Computed values

| crystal | symmetry | functional | remark | threshold energy hν for an absorption coefficient of 1 per micron [eV] |
|---|---|---|---|---|
| monoclinic CuNpSe2 | No. 14 | r2SCAN with independent particles and HSE06's gap, where absorption reaches 1 per μm | - | 1.58 |
| hexagonal WSe2 | No. 187 | r2SCAN with independent particles and HSE06's gap, where absorption reaches 1 per μm | by direct transitions alone, 0.53 eV above the indirect gap | 2.24 |
| chalcopyrite MgGeP2 | - | r2SCAN with independent particles and HSE06's gap, where absorption reaches 1 per μm | 0.65 eV above the gap | 2.76 |